compound & symmetry & system & theory & remark & result \\
\hline
IGZO & #10 & silicon–vacancy defect pair (Si_Ga–Va_Ga), chemically ordered alloy & r²SCAN & the host may rearrange around Si_Ga–v_Ga(+1); Si_Ga–v_Ga can rearrange into a lower defect & (+/2-) charge transition level above the VBM 0.43 eV \\
AuPtLaMg & #160 & - & PET-MAD-S 1.6 (machine-learned potential) & - & ΔEf -0.93 eV atom⁻¹ \\
MgBiO3 & #146 & - & r²SCAN & - & bulk elastic modulus 123 GPa \\
CaAl2(CO3)2(OH)4·4H2O & #2 & - & HSE & - & computed energy gap 7.26 eV \\
V3Ge2Sn & #156 & - & mBEEF & doubtful & net spin moment 0.58 μB per atom \\
Ca2TeSe & #166 & - & r²SCAN+rVV10 & - & ΔEf -2.11 eV atom⁻¹ \\
CoRh2Se4 & C2/m & - & r²SCAN & - & density of states at the Fermi energy 0.020 per eV per atom \\
TaWCN & Pm & - & MACE-MPA-0 (machine-learned potential) & - & lowest optical-branch frequency at the BZ center (negative for an imaginary mode) 98.36 cm-1 \\
VTi8Ge2 & #12 & - & r²SCAN & - & shear modulus G 47.6 GPa; E-modulus 125 GPa; lateral contraction ratio ν 0.32; mass density 5.24 g/cc; modulus of hydrostatic compression 113 GPa; AU 1.5 \\
Pt2Zr & #62 & - & r²SCAN & - & computed Eg (with SOC) 0.00 eV \\
Sn2Be2As3P & #5 & oxygen-on-arsenic substitution, 4c site (0.25, 0.74, 0.7) & r²SCAN with HSE06 band edges & further charges may be stable & (+/-) charge transition level above the VBM 0.13 eV; (+/-) charge transition level below the CBM 1.23 eV; (-/2-) charge transition level above the VBM 1.13 eV; (-/2-) charge transition level below the CBM 0.23 eV \\
Pt12RhMn3 & #123 & - & r²SCAN & - & net magnetization 0.093 T; spin polarization of the density of states at the Fermi level -14 % \\
Sc2SiGeS6 & #146 & cell parameters taken from Sc2SiGeSe6 & rVV10 & - & lowest optical-branch frequency at the BZ center (negative for an imaginary mode) 95.47 cm-1 \\
post-perovskite calcium ruthenium trioxide & - & - & r²SCAN & - & bulk elastic modulus 176 GPa \\
HZO(100) surface & #65 & outermost layer O, subsurface HfZrO2 & r²SCAN & - & energy of filled surface states above the top of the valence band 0.17 eV; unoccupied surface-state position below the conduction band edge 0.24 eV; direction-averaged surface stress (tensile positive) 1.2 N/m \\
LiCaBi & Pnma & - & r²SCAN+rVV10 & - & a-axis hole effective mass 0.11 m_e; hole effective mass along c 0.48 m_e; mh* along b 0.68 m_e \\